Computed values

At the r²SCAN level, Ga3Tb (P63/mmc) shows a n(Tb 5d) per atom summed over filled states of 2.3, a centroid of the occupied Tb 5d PDOS (EF = 0) of -2.54 eV, a n(Ga 4s) per atom summed over filled states of 1.1, a centroid of the occupied Ga 4s PDOS (EF = 0) of -6.20 eV, a n(Ga 4p) per atom summed over filled states of 2.0 and a centroid of the occupied Ga 4p PDOS (EF = 0) of -3.52 eV.
According to r²SCAN, V4GeC2S (P-6m2) has a n(V 3d) per atom summed over filled states of 3.9, a centroid of the occupied V 3d PDOS (EF = 0) of -3.04 eV, a n(Ge 4s) per atom summed over filled states of 1.5, a centroid of the occupied Ge 4s PDOS (EF = 0) of -9.07 eV, a n(Ge 4p) per atom summed over filled states of 2.9 and a centroid of the occupied Ge 4p PDOS (EF = 0) of -3.68 eV.
At the r²SCAN level, HgPtPu (Cmcm) shows a n(Pu 6d) per atom summed over filled states of 2.5, a centroid of the occupied Pu 6d PDOS (EF = 0) of -3.17 eV, a n(Pu 5f) per atom summed over filled states of 5.4, a centroid of the occupied Pu 5f PDOS (EF = 0) of -0.94 eV, a n(Pt 5d) per atom summed over filled states of 8.9 and a centroid of the occupied Pt 5d PDOS (EF = 0) of -3.50 eV.
According to r²SCAN, Ga2Pd2MgBa (P-3m1) has a n(Ba 5p) per atom summed over filled states of 5.9, a centroid of the occupied Ba 5p PDOS (EF = 0) of -13.76 eV, a n(Pd 4d) per atom summed over filled states of 9.4, a centroid of the occupied Pd 4d PDOS (EF = 0) of -3.29 eV, a n(Ga 4s) per atom summed over filled states of 1.5 and a centroid of the occupied Ga 4s PDOS (EF = 0) of -6.13 eV.